Simulation summary

| Formula | Symmetry | System | Theory | Result | lab value |
|---|---|---|---|---|---|
| cesium mercury oxide Cs2HgO2 | I4/mmm, #139 | - | r2SCAN meta-GGA | formation energy per atom -1.16 eV per atom | - |
| SnHgSTe | P4/mmm, #123 | P = 1.5 GPa | DFT-LDA | density of states N(E) averaged over approximately E_F ± 0.2 eV 0.362 states/eV per atom; average v_F 7.246 10⁵ m/s | - |
| indium gallium phosphide In2GaP3 | P-3m1, #164 | - | GGA-PBEsol | elastic stiffness constant C33 123.9 GPa; elastic stiffness constant C44 55.14 GPa; ν_VRH 0.314; aggregate compressional wave velocity V_P 4.938 km/s; transverse acoustic velocity v_T in polycrystalline form 2.574 km/s; Debye temperature from elastic wave velocities 321.2 K | - |
| Sb2Te3 | R-3m, #166 | 2D slab, 1L | DFT-LDA | energy of cleavage 0.31 J m⁻² | - |
| K2SrSb2O7 | C2/c | - | r2SCAN meta-GGA | density ρ 4.24 g/cm³; cohesive energy per atom 4.28 eV per atom | - |
| B1 RbF | - | - | GW (G0W0@PBE) | computed electronic band gap 9.01 eV | band gap 10.3 eV (NaCl structure) |
| Ba-Ac-Al compound BaAcAl4 | P6/mmm, #191 | H interstitial (H_i) | r2SCAN meta-GGA | single-atom hydrogen binding energy in the host 0.52 eV; V(host + one H atom) − V(host) -2.7 Å^3; Δμ_tot of the cell upon incorporation of a single H atom 0.00 Bohr magnetons | - |
| Ta-doped WSe2 (10^20.54 cm⁻³) grown at 1100 °C with an anion share of 0.6 | - | - | VASP (PBEsol with hybrid band edges) | log10 p (cm^-3) 20.54; acceptor level E_A 0.158 eV; log10 of the solubility limit in cm⁻³ 20.84; thermodynamic supersaturation -0.193 eV | - |